At the r²SCAN+U level, VMn<sub>3</sub>O<sub>8</sub> (space group Cmc2<sub>1</sub>, No. 36) shows a C<sub>V</sub>,m at 100 K of 53 J/(mol K), a C<sub>V</sub>,m at 200 K of 149 J/(mol K), a C<sub>V</sub>,m at 298 K of 209 J/(mol K), a C<sub>V</sub>,m at 600 K of 271 J/(mol K) and a C<sub>V</sub>,m at 1000 K of 289 J/(mol K).

At the r2SCAN level, RuNiLa (space group Imma, No. 74) shows an E<sub>hull</sub> of 0.0 meV atom⁻¹, an atomisation energy per atom of 5.20 eV per atom, a density of states at the Fermi energy of 0.69 per eV per atom, a γ<sub>band</sub> of 4.92 mJ/(mol K²) and a crystal density of 9.42 g/cm³.

At the r2SCAN level, Cu<sub>5</sub>Sn<sub>4</sub>:Ga (1 Ga_Sn per 12 Sn sites) shows an excess volume relative to the pure elements of -6.13 %, a formation energy relative to the pure elements of -0.0354 eV/atom and an E<sub>hull</sub> (compound itself excluded from the hull) of 0.0209 eV/atom.

At the r2SCAN level, AlSc<sub>2</sub>Ge<sub>2</sub> (space group P4/mbm, No. 127) shows an E<sub>hull</sub> of 12 meV atom⁻¹, an atomisation energy per atom of 4.61 eV per atom, a density of states at the Fermi energy of 0.36 per eV per atom, a γ<sub>band</sub> of 4.30 mJ/(mol K²) and a crystal density of 4.79 g/cm³.

At the r2SCAN level, GaSc<sub>3</sub>C (space group Pm-3m, No. 221) shows a vibrational entropy at 50 K of 9.0 J/(mol K), a vibrational entropy at 100 K of 36.5 J/(mol K), a vibrational entropy at 200 K of 89.5 J/(mol K), a vibrational entropy at 298 K of 129.5 J/(mol K), a vibrational entropy at 600 K of 209.5 J/(mol K) and a vibrational entropy at 1000 K of 271.5 J/(mol K).

According to r²SCAN+rVV10, α-lanthanum sulfide (La2S3) has a vibrational entropy at 50 K of 15.5 J/(mol K), a vibrational entropy at 100 K of 53.0 J/(mol K), a vibrational entropy at 200 K of 118.0 J/(mol K), a vibrational entropy at 298 K of 163.0 J/(mol K), a vibrational entropy at 600 K of 247.0 J/(mol K) and a vibrational entropy at 1000 K of 310.0 J/(mol K). In the lab, it shows a standard entropy of 165 J/(mol K) (rhomb, 298 K).

At the r2SCAN level, Mg<sub>2</sub>ScCSb (space group P4/mmm, No. 123) shows an E<sub>hull</sub> of 0.0 meV atom⁻¹, an atomisation energy per atom of 4.04 eV per atom, a density of states at the Fermi energy of 0.10 per eV per atom, a γ<sub>band</sub> of 1.15 mJ/(mol K²), a crystal density of 4.26 g/cm³ and a formation enthalpy with spin-orbit coupling of -0.514 eV per atom.

According to r2SCAN, Cu<sub>11</sub>YSi (space group C2/m, No. 12) has an E<sub>hull</sub> of 28 meV atom⁻¹, an atomisation energy per atom of 4.11 eV per atom, a density of states at the Fermi energy of 0.34 per eV per atom, a γ<sub>band</sub> of 10.4 mJ/(mol K²) and a crystal density of 8.09 g/cm³.

According to r²SCAN, harmonic, at constant volume, Ti<sub>3</sub>LiO<sub>6</sub> (space group C2/m, No. 12) has a harmonic heat capacity at 298 K by r2SCAN of 187 J/(mol K).

At the PBEsol+DMFT level, V3Co (space group Pm-3n) shows a Sommerfeld constant of 8.356 mJ/(mol K²).

According to r2SCAN, Mg2Ag5Al (space group Pbam) has an E<sub>hull</sub> of 10 meV atom⁻¹, an atomisation energy per atom of 2.81 eV per atom, a density of states at the Fermi energy of 0.25 per eV per atom, a γ<sub>band</sub> of 4.72 mJ/(mol K²) and a crystal density of 7.43 g/cm³.

According to r2SCAN, Co<sub>5</sub>La<sub>2</sub>B<sub>4</sub> (space group C2/m, No. 12) has an E<sub>hull</sub> of 127 meV atom⁻¹, an atomisation energy per atom of 5.38 eV per atom, a density of states at the Fermi energy of 0.50 per eV per atom, a γ<sub>band</sub> of 12.9 mJ/(mol K²) and a crystal density of 7.39 g/cm³.

According to r2SCAN, CuPd<sub>2</sub>La<sub>2</sub> (space group C2/m, No. 12) has an E<sub>hull</sub> of 38 meV atom⁻¹, an atomisation energy per atom of 4.64 eV per atom, a density of states at the Fermi energy of 0.60 per eV per atom, a γ<sub>band</sub> of 7.10 mJ/(mol K²) and a crystal density of 7.89 g/cm³.

At the r2SCAN level, IrRh<sub>3</sub>Sr<sub>2</sub>Sb<sub>4</sub> (space group P-4m2, No. 115) shows an E<sub>hull</sub> of 12 meV atom⁻¹, an atomisation energy per atom of 4.45 eV per atom, a density of states at the Fermi energy of 0.46 per eV per atom, a γ<sub>band</sub> of 10.9 mJ/(mol K²), a crystal density of 8.75 g/cm³ and a formation enthalpy with spin-orbit coupling of -0.720 eV per atom.

At the r²SCAN+U+rVV10, quasi-harmonic to first order, at constant pressure, with the electrons' part, if any level, manganese(II) bromide (MnBr2) (space group P-3m1, No. 164) shows a C<sub>P</sub> (r²SCAN+U, T = 300 K) of 73.8 J/(mol K). Experiment gives MnBr2 (P-3m1) a heat capacity of 75.31 J/(mol K) (298 K).

According to r2SCAN, GaTaMn<sub>2</sub> (space group P4/mmm, No. 123) has an E<sub>hull</sub> of 98 meV atom⁻¹, an atomisation energy per atom of 4.43 eV per atom, a density of states at the Fermi energy of 0.47 per eV per atom, a γ<sub>band</sub> of 4.40 mJ/(mol K²), a crystal density of 10.43 g/cm³ and a formation enthalpy with spin-orbit coupling of -0.125 eV per atom.

At the r2SCAN level, GaAgMg<sub>2</sub> (space group P4/mmm, No. 123) shows an E<sub>hull</sub> of 29 meV atom⁻¹, an atomisation energy per atom of 2.45 eV per atom, a density of states at the Fermi energy of 0.31 per eV per atom, a γ<sub>band</sub> of 2.88 mJ/(mol K²) and a crystal density of 5.15 g/cm³.

At the r2SCAN level, Al<sub>4</sub>ZnCu (space group I4<sub>1</sub>/amd, No. 141) shows an E<sub>hull</sub> of 5 meV atom⁻¹, an atomisation energy per atom of 3.39 eV per atom, a density of states at the Fermi energy of 0.25 per eV per atom, a γ<sub>band</sub> of 3.60 mJ/(mol K²) and a crystal density of 4.00 g/cm³.

At the PBEsol+DMFT level, MoVGe<sub>4</sub> (space group C2/m, No. 12) shows a Sommerfeld constant of 7.038 mJ/(mol K²).

According to r²SCAN+rVV10, MgSeO3·6H2O (space group R3) has a C<sub>V</sub>,m at 50 K of 51 J/(mol K), a C<sub>V</sub>,m at 100 K of 115 J/(mol K), a C<sub>V</sub>,m at 200 K of 209 J/(mol K), a C<sub>V</sub>,m at 298 K of 278 J/(mol K), a C<sub>V</sub>,m at 600 K of 389 J/(mol K) and a C<sub>V</sub>,m at 1000 K of 455 J/(mol K).

According to PBEsol+DMFT, FeTa<sub>5</sub> (space group P4/mmm, No. 123) (ε<sub>biax</sub> = -2.4% in the (100) plane) has a Sommerfeld constant of 15.576 mJ/(mol K²).

According to PBEsol+DMFT, Ni<sub>5</sub>MgBaP<sub>2</sub> (space group P4/mmm, No. 123) (+1% axial strain in the [110] direction) has a Sommerfeld constant of 19.287 mJ/(mol K²).

According to r²SCAN+rVV10, Pu<sub>2</sub>USr<sub>3</sub>P<sub>6</sub> (space group C2/m, No. 12) has an E<sub>hull</sub> of 0.0 meV atom⁻¹, an atomisation energy per atom of 4.73 eV per atom, a density of states at the Fermi energy of 0.69 per eV per atom, a γ<sub>band</sub> of 19.7 mJ/(mol K²), a crystal density of 6.31 g/cm³ and a formation enthalpy with spin-orbit coupling of -1.377 eV per atom.

At the r2SCAN level, FeSc<sub>3</sub>Si<sub>3</sub> (space group C2/m, No. 12) shows an E<sub>hull</sub> of 2 meV atom⁻¹, an atomisation energy per atom of 5.16 eV per atom, a density of states at the Fermi energy of 0.46 per eV per atom, a γ<sub>band</sub> of 7.63 mJ/(mol K²) and a crystal density of 3.86 g/cm³.

According to r2SCAN, Ni<sub>10</sub>NbY (space group Pmmm, No. 47) has an E<sub>hull</sub> of 88 meV atom⁻¹, an atomisation energy per atom of 4.91 eV per atom, a density of states at the Fermi energy of 0.78 per eV per atom, a γ<sub>band</sub> of 22.1 mJ/(mol K²) and a crystal density of 8.43 g/cm³.

According to r2SCAN, Al<sub>2</sub>AgCu (space group Cmcm, No. 63) has an E<sub>hull</sub> of 91 meV atom⁻¹, an atomisation energy per atom of 3.56 eV per atom, a density of states at the Fermi energy of 0.27 per eV per atom, a γ<sub>band</sub> of 2.56 mJ/(mol K²) and a crystal density of 6.29 g/cm³.

According to r2SCAN, Tm<sub>2</sub>PbS<sub>4</sub> (space group Pnma, No. 62) has a C<sub>V</sub>,m at 50 K of 60.2 J/(mol K), a C<sub>V</sub>,m at 100 K of 110.6 J/(mol K), a C<sub>V</sub>,m at 200 K of 151.9 J/(mol K), a C<sub>V</sub>,m at 298 K of 163.8 J/(mol K), a C<sub>V</sub>,m at 600 K of 171.5 J/(mol K) and a C<sub>V</sub>,m at 1000 K of 173.6 J/(mol K).

At the r2SCAN level, Ga2GeO5 (space group Cmcm) shows a C<sub>V</sub>,m at 50 K of 17.6 J/(mol K), a C<sub>V</sub>,m at 100 K of 55.2 J/(mol K), a C<sub>V</sub>,m at 200 K of 112.0 J/(mol K), a C<sub>V</sub>,m at 298 K of 144.8 J/(mol K), a C<sub>V</sub>,m at 600 K of 181.6 J/(mol K) and a C<sub>V</sub>,m at 1000 K of 192.8 J/(mol K).

At the PET-MAD, harmonic, on a structure that the potential relaxed and DFT didn't level, Ir<sub>4</sub>Ge<sub>3</sub> (space group P2<sub>1</sub>/m, No. 11) shows an edge ratio ν<sub>high</sub>/ν<sub>low</sub> of the lowest-lying vibrational band gap predicted by an ML potential (1 for a gapless spectrum) of 1.1, an E<sub>ZP</sub> (ML potential) of 27.4 meV atom⁻¹ and a harmonic lattice entropy at 298 K from ML force field phonons of 256.2 J/(mol K).

According to r2SCAN, BiGd<sub>6</sub>O<sub>12</sub> (space group R-3, No. 148) has a C<sub>V</sub>,m at 50 K of 76 J/(mol K), a C<sub>V</sub>,m at 100 K of 186 J/(mol K), a C<sub>V</sub>,m at 200 K of 331 J/(mol K), a C<sub>V</sub>,m at 298 K of 395 J/(mol K), a C<sub>V</sub>,m at 600 K of 452 J/(mol K) and a C<sub>V</sub>,m at 1000 K of 466 J/(mol K).

According to PBEsol+DMFT, IrRh<sub>2</sub>Co (space group I-4m2, No. 119) has a Sommerfeld constant of 24.544 mJ/(mol K²).

At the PBEsol+DMFT level, MoO2I2 (space group C2/c) (at 6 GPa) shows a Sommerfeld constant of 1.780 mJ/(mol K²).